- monoclinic H8Co3P2O12 (No. 14): DFT (r2SCAN) maximum site-projected spin moment 2.656 Bohr magnetons
- tetragonal Co-Cu compound CoCu3 (No. 129): hybrid DFT (HSE06) (remark: doubtful) maximum site-projected spin moment 2.006 Bohr magnetons